crystal  space group  method  result
Pt₄Cu₃CaO₁₂  Im3̄  r²SCAN  largest atomic moment 0.61 μB; magnetisation 0.00 T; lead of parallel spins over the best other order -8 meV per magnetic atom
Ac₂CeRb₃Se₆  C2/m  r2SCAN+rVV10  electrons per atom (filled shells, Rb 4p) 6.0; band centre from the valence band top (filled shells, Rb 4p) -11.49 eV; electrons per atom (filled shells, Ce 5d) 1.7; electrons per atom (filled shells, Ce 4f) 1.2; band centre from the valence band top (filled shells, Ce 4f) -0.20 eV; electrons per atom (filled shells, Ac 6d) 1.8